Computed values

R32 Ni3S2(10-11) on Amm2 BaTiO3(100) | r2SCAN+rVV10 (remark: this method failed a lab check: work of separation) | work of separation per unit area: 1.13 J m⁻²
BPO4 (100) [I-4] grown on InGaSb2 (100) [P-4m2] [zincblende (110)] | r2SCAN+rVV10 | work of separation per unit area: 0.79 J m⁻² | closest atomic contact across the interface: 1.94 Å | interface dipole: 1.84 eV
CuMnAs (001) [P4/nmm] grown on ScAl3 (100) [Pm-3m] | r2SCAN+rVV10 | work of separation per unit area: 3.39 J m⁻² | closest atomic contact across the interface: 2.43 Å | contact potential difference Φ(film) − Φ(substrate): 0.569 eV
GdGaO3 (001) [Pnma] grown on Ba3V2O8 (01-12) [R-3m] | r2SCAN+rVV10 | work of separation per unit area: 1.46 J m⁻² | closest atomic contact across the interface: 2.29 Å | interface dipole: 1.20 eV
I4/mmm TiGa3(001) on Fm-3m TaN(100) | r2SCAN+rVV10 | work of separation per unit area: 2.85 J m⁻² | closest atomic contact across the interface: 2.00 Å | contact potential difference Φ(film) − Φ(substrate): 1.07 eV
CuPN2 (101) [I-42d] grown on CuI (110) [F-43m] | r2SCAN+rVV10 | work of separation per unit area: 0.809 J m⁻² | closest atomic contact across the interface: 1.84 Å | interface dipole: 0.0125 eV
Li3As (0001) [P6_3/mmc] grown on CdS (0001)A [P6_3mc], fit 2 | r2SCAN+rVV10 | work of separation per unit area: 1.16 J m⁻² | closest atomic contact across the interface: 2.47 Å | interface dipole: -1.29 eV
ZnCN2 (110) [I-42d] grown on SrTiO3 (110) [Pm-3m] | r2SCAN+rVV10 | work of separation per unit area: 0.89 J m⁻² | closest atomic contact across the interface: 1.97 Å | interface dipole: 1.38 eV
WSe2 (0001) [P6_3/mmc] grown on InP (110) [F-43m] | r2SCAN+rVV10 | work of separation per unit area: 0.265 J m⁻² | closest atomic contact across the interface: 3.37 Å | interface dipole: -0.120 eV
HfZrO4 (110) [P-1] [baddeleyite (110)] grown on ScPO4 (110) [I4_1/amd] | r2SCAN+rVV10 | work of separation per unit area: 0.97 J m⁻² | closest atomic contact across the interface: 1.97 Å | interface dipole: -1.35 eV
IrO2 (100) [P4_2/mnm] grown on Mo2N (001) [I4_1/amd], fit 3 | r2SCAN+rVV10 | work of separation per unit area: 3.96 J m⁻² | closest atomic contact across the interface: 1.91 Å | contact potential difference Φ(film) − Φ(substrate): 2.23 eV
Y (0001) coating on TiAl-terminated Ti3AlC (001) (antiperovskite structure) | r2SCAN+rVV10 | interface separation energy: 2.34 J m⁻² | work of adhesion Wad (at most 2γ_metal): 2.34 J m⁻² | Young–Dupré contact angle: 20 deg | interface distance d_int: 2.58 Å